With r2SCAN, we obtain for AlFe$_{2}$Sc$_{6}$ in Immm a density of states at the Fermi level of 0.77 per eV per atom.